| formula | symmetry | case | theory | remark | result |
|---|---|---|---|---|---|
| CaGa2Te4 | Cccm | - | r2SCAN and r2SCAN+rVV10 | - | highest polar longitudinal frequency 225 cm-1 |
| AcFeN3 | C2/m | - | r²SCAN | - | sizes of spin moments (with spin-orbit coupling, Fe) 1.75 μB |
| Rb3CeNd2Se6 | C2/m | - | r2SCAN+rVV10 | - | mean Bader charge (Rb) 0.79 e; mean Bader charge (Ce) 1.82 e; mean Bader charge (Nd) 1.89 e; mean Bader charge (Se) -1.33 e |
| FeScF5 | P2_1/c | - | r2SCAN+U | - | formation energy -3.47 eV/atom |
| Mg3Mn4O7 | Immm | - | r2SCAN+U | - | mean Bader charge (Mg) 1.75 e; mean Bader charge (Mn) 1.47 e; mean Bader charge (O) -1.59 e |
| Ir2CdAl | P4/mmm | - | vdW-DF3-opt2 | - | lowest optical phonon at the zone centre (negative if imaginary) 92.97 cm⁻¹ |
| Ni2B | I4/mcm | (110) face, terminated by half a layer of Ni over Ni | r²SCAN | - | work function 4.52 eV |
| tetragonal Ru2Ge3 | - | mobile electrons | r2SCAN+SOC | The undoped crystal's own electrons and holes change the coefficient by 10 μV/K or more up to 10¹⁹ per cm³ at 600 K and up to 10²⁰ at 900 K, and the second set's often at heavier doping and lower temperature too. Those values, of which some even have their sign reversed, hang on the gap, and on giving electrons and holes the same relaxation time. HSE06 gives these bands a gap of 0.78 eV | Seebeck coefficient at 300 K (doping 1e+18 per cm³) -661 μV/K; Seebeck coefficient at 300 K (doping 1e+19 per cm³) -463 μV/K; Seebeck coefficient at 300 K (doping 1e+20 per cm³) -270 μV/K; Seebeck coefficient at 300 K (doping 1e+21 per cm³) -110 μV/K |
| Zr2PtSi2 | Immm | - | r2SCAN+SOC | - | density of states within about 0.4 eV of the Fermi level 0.510 states/eV per atom |
| HfTiCoIn | P4mm | - | r²SCAN | - | calculated band gap with spin-orbit coupling 0.00 eV |
| Ba5SSe4 | Immm | - | r²SCAN | - | density 4.773 g/cm³; mean distance to the nearest neighbour 3.282 Å; lattice constant a 4.666 Å; lattice constant b 6.607 Å; lattice constant c 23.35 Å; mean distance from the Ba site to its 6 nearest neighbours 3.302 Å |
| Cu6MnTaSe8 | F-43m | - | r²SCAN | - | energy above hull 18 meV/atom; cohesive energy 3.90 eV/atom; density 5.78 g/cm³; formation energy with spin-orbit coupling -0.478 eV/atom |
| Lu2PdAg | P4/mmm | +1% uniaxial strain along [110] | HSE06 | without LO-TO splitting | highest zone-center phonon frequency 126 cm-1 |
| In2ZrH6 | P-3m1 | - | HSE06 | - | calculated band gap 0.00 eV |
| cubic iron(110)/rhombohedral gallium fluoride (10-14) interface | - | - | r2SCAN+rVV10 | this method failed a lab check: work of separation | work of separation 1.53 J/m² |
| Cs4Pu3Si4O17 | C2/m | - | r²SCAN | - | effective density of valence states at 300 K 4.5e+20 per cm³; distance to the next valence band of its spin 0.13 eV; distance to the valence top of the other spin 1.22 eV |
| Zn3Se2S | Cc | Se monovacancy, 4a site, fractional coordinates 0.38, 0.25, 0.63, growth limit where the defect forms most readily | r2SCAN with HSE06 band edges | further charges may be stable | formation energy with Fermi level at valence band top (charge +2) -0.60 eV; formation energy with Fermi level at valence band top (charge +1) 1.25 eV; formation energy with Fermi level at valence band top (charge 0) 2.23 eV |
| La3CuGeS7 | P6_3 | Ge antisite on the La site | HSE06 | further charges may be stable | transition level above valence band (+1/-1) 0.53 eV; transition level below conduction band (+1/-1) 2.18 eV |
| BaSiSe3 | C2/m | - | HSE06 | - | calculated least direct gap 3.11 eV; calculated band gap with spin-orbit coupling 2.98 eV |
| CaAu2 | Imma | - | GGA-PBEsol | - | shear modulus 17 GPa; Young's modulus 48 GPa |
| YGaTeO6 | P-31c | - | HSE06 | - | calculated band gap 5.37 eV |
| TaAlGe | C2/c | - | r²SCAN | - | field gradient Vzz (Ta) -7.24 ×10²¹ V/m²; field gradient's asymmetry (Ta) 0.30; quadrupole coupling size (Ta) 555 MHz; highest NQR line (Ta) 118 MHz; field gradient Vzz (Al) -1.79 ×10²¹ V/m²; field gradient's asymmetry (Al) 0.68 |
| LiSr4TaNb2O12 | I4/mmm | - | vdW-DF-C09 | - | calculated band gap 2.48 eV |
| chalcopyrite AgGaSe2 | I-42d | - | r2SCAN+SOC | - | valence split off energy 0.22 eV; valence spin splitting 26 meV; valence spin splitting coefficient α 0.39 eV Å; conduction spin splitting 0.00 meV; conduction spin splitting coefficient α 0.09 eV Å |
| YCo3GeB | P6/mmm | (0001) face | r²SCAN | - | work function 4.01 eV |
| CdGaSbTe | R3m | (11-20) face | r2SCAN+rVV10 | - | surface energy 0.48 J/m2 |
| Sc2Pd2Au | C2/c | - | r²SCAN | - | mean Bader charge (Sc) 1.63 e; mean Bader charge (Pd) -1.00 e; mean Bader charge (Au) -1.26 e |
| Fe5Co3 | P4/mmm | - | GGA-PBEsol | - | resistivity at 300 K (a) 2.6 μΩ cm; resistivity at 300 K (c) 2.5 μΩ cm |
| Sc4HfGa5 | P4/mmm | - | r²SCAN | - | electrons per atom (filled shells, Ga 4p) 2.4; band centre from the Fermi level (filled shells, Ga 4p) -2.74 eV |
| Zr2RuRh | P4/mmm | - | r²SCAN | - | shear modulus 48.5 GPa; Young's modulus 134 GPa; Poisson ratio 0.38; density 9.18 g/cm³; hydrostatic bulk modulus 182 GPa; universal anisotropy index 0.46 |
| CuPt-ordered GaAlAs2 | R3m | - | r2SCAN+rVV10 | - | volume 22.6 Å³/atom |
| TiNbAlC | P-3m1 | - | r²SCAN | - | nearest neighbours (Ti–C) 2.11 Å; nearest neighbours (Nb–C) 2.18 Å; nearest neighbours (Nb–Al) 2.88 Å |